First-principles data

Within r2SCAN+rVV10, C$_{17}$H$_{12}$ClNO$_2$ (No. 2) is found to have an electron effective mass m* of 7.30 m0.
Within r²SCAN, In5GaTe8 (I-4) (at 1 GPa) is found to have a unit-cell edge length a of 10.06 Å, a c lattice constant of 8.904 Å, a crystal density of 6.135 g/cc, an average nearest-neighbor distance ⟨d$_{NN}$⟩ of 2.813 Å, a distance from tellurium to the closest atom in its first coordination shell of 2.682 Å and a distance from tellurium to the furthest atom in its first coordination sphere of 3.210 Å.
Within r2SCAN+rVV10, LiNbO2 (R3m) is found to have a modulus of rigidity of 90 GPa and a modulus of elasticity of 229 GPa.
Within r2SCAN+U, NiTaO$_4$ (No. 13) is found to have a NN Ni–O separation of 1.87 Å and a NN Ta–O separation of 1.90 Å.
LiScAuTl (F-43m) was studied in PBEsol, where its ΔE$_f$ equals -0.51 eV per atom.
Within r2SCAN+rVV10 with HSE06 band edges, an aluminum vacancy in InAlTe$_3$ (No. 9) (growth conditions most conducive to defect formation) is found to have a formation energy (E$_F$ = E$_g$/2) of 1.05 eV.
Within r2SCAN+U, SrMnTaO$_5$ (No. 15) is found to have a calculated smallest direct gap of 1.57 eV and a calculated electronic band gap E$_g$ with SOC included of 1.50 eV.
K3ScV2O8 (P-3m1) was studied in HSE06, where its calculated E$_g$ equals 4.71 eV.
Within r2SCAN+rVV10 with HSE06 band edges, O on I's site in ReI3 (P21/m) (site 2e at 0.46 0.25 0.56, in equilibrium with the phases into which the crystal would decompose) is found to have a formation energy (E$_F$ = E$_g$/2) of 1.37 eV.
the (111) MgZr$_3$N surface (No. 221) (MgZr$_3$-terminated, with N beneath) was studied in r²SCAN, where its work function equals 4.10 eV.
Within r²SCAN, TlSc$_2$IO$_8$ (No. 65) is found to have an electron DOS effective mass of 0.38 m0, a CB effective density of states at 300 K of 5.8e+18 per cm³, a spacing of the two lowest CBs of 2.19 eV, a hole eff. mass of 2.2 m0, a hole DOS effective mass of 2.2 m0 and a VB effective density of states at 300 K of 8e+19 per cm³.
AcCuTeO6 (P312) was studied in r²SCAN, where its softest optical mode frequency at q = 0 (negative if unstable) equals 99.79 cm^-1.
Within r²SCAN, Hf$_7$Bi (No. 139) is found to have a real permittivity ε′ at 633 nm of 0.36 and a dielectric loss factor ε″ at 633 nm wavelength of 19.
Within dielectric-dependent PBE0, an a-Ti$_{0.6}$Ga$_{0.4}$O$_{1.8}$ gate dielectric on InSb (remark: a learned potential made the glass; this method failed its lab check) is found to have a calculated E$_g$ (insulator) of 5.157 eV.
CoNi (No. 51) was studied in r2SCAN + SOC, where its total spin magnetisation (μ₀M_spin) equals 1.43 T. Experiment gives Co0.5Ni0.5 (alloy, fcc, Fm-3m) a saturation moment per atom of 1.173 μB (298 K).
Within PBEsol, Ca$_3$BrCl$_5$ (No. 38) is found to have a compression modulus of 34 GPa.